DFT results

With DFT (r2SCAN), we obtain for PbHgZr2N (space group P-3m1) a unit cell volume (10 atoms) of 202.6 Å³.
With DFT (r2SCAN), we obtain for Sr2MgAlN3 (space group P63mc) a unit-cell volume (14 atoms) of 219.8 Å³ and a volume per atom of 15.70 Å³.
With vdW-DF-C09, we obtain for CdZn2O3 (space group P3m1) a volume of the conventional unit cell of 79.19 Å³ and a number of formula units Z of 1.
With PBE+D3(BJ), we obtain for Ti2Se3S (space group Cm) a cell volume of 239.3 Å³ and a number of formula units Z of 2.
With DFT (r2SCAN), we obtain for LiAuGa2 (space group Fm-3m) a unit cell volume of 251.8 Å³ and a number of atoms in the cell of 16.
Calculations on Sn3CdO4 (space group Amm2) with DFT-LDA yield a cell volume V (16 atoms) of 262.4 Å³.
Calculations on Ir2Fr3O6 (space group R-3) with DFT (r2SCAN) yield a unit cell volume (hexagonal axes, 66 atoms) of 1380 Å³ and a volume per atom of 20.91 Å³.
Calculations on ScIn3N4 (space group P3m1) with SevenNet-l3i5 (machine-learned potential) yield a conventional cell volume of 125.4 Å³ and a number of formula units Z of 1.
Calculations on WCaBa2H6 (space group Fm-3m) with DFT (r2SCAN) yield a unit-cell volume of 578.0 Å³ and a number of atoms in the cell of 40.
With r2SCAN+U, we obtain for monoclinic TaCeO4 a volume of the unit cell (Z = 4) of 323.5 Å³ and a volume per atom of 13.48 Å³.
With rigid-ion Morse (force field), we obtain for MgO (space group P3m1) a volume of the conventional unit cell of 145.3 Å³, a number of atoms in the cell of 12 and a volume per atom of 12.11 Å³.
With DFT (PBE), we obtain for zinc-blende SiGe (space group F-43m) a unit-cell volume of 176.8 Å³ and a number of formula units Z of 4.
Calculations on Zn2VReO8 (space group C2) with DFT (r2SCAN) yield a unit cell volume (Z = 2) of 484.3 Å³ and a volume per atom of 20.18 Å³.
Calculations on In2Zn3S6 (space group P3m1) with HSE06+D3 yield a volume of the conventional unit cell of 229.6 Å³, a number of atoms in the cell of 11 and a volume per atom of 20.87 Å³.
With DFT (PBE), we obtain for InGa3Al4N8 (space group P1) a volume of the unit cell of 186.8 Å³ and a number of formula units Z of 1.
With DFT (PBEsol), we obtain for Sr3Ra (space group P6_3/mmc) a unit cell volume of 442.6 Å³ and a number of atoms in the cell of 8.
With DFT (r2SCAN), we obtain for Ni20V3P6 (space group Fm-3m) a conventional cell volume of 1310 Å³, a number of atoms in the cell of 116 and a volume per atom of 11.29 Å³.
With DFT (r2SCAN), we obtain for Y4Te3Se5 (space group Fmm2) a volume of the conventional unit cell of 1219 Å³ and a number of formula units Z of 4.
With DFT (r2SCAN), we obtain for BaCaPtAs2 (space group C2/m) a conventional cell volume (Z = 4) of 513.6 Å³.
With PET-OMat-S+D3(BJ) (machine-learned potential), we obtain for Au2CaSiSe4 (space group I222) a unit cell volume of 392.9 Å³, a number of formula units Z of 2 and a volume per atom of 24.56 Å³.
Calculations on LaB4 (space group P4/mbm) with DFT-LDA yield a unit cell volume (Z = 4) of 214.6 Å³.
Calculations on Si2GeSn (space group R3m) with DFT (r2SCAN) yield a volume of the conventional unit cell (hexagonal axes, 12 atoms) of 290.8 Å³.
Calculations on K3MgBr6 (space group Cmc21) with r2SCAN+rVV10 yield a unit cell volume of 1446 Å³ and a number of formula units Z of 4.
Calculations on ZrSiC2 (space group P3m1) with DFT-LDA yield a conventional cell volume of 51.33 Å³ and a number of formula units Z of 1.